Computed values

compound; symmetry; theory; PBEsol specific heat at constant pressure at 300 K [J/(mol K)]
GaSi₂As; P3m1; PBEsol, quasi-harmonic to first order, at constant pressure, with the electrons' part, if any; 87.2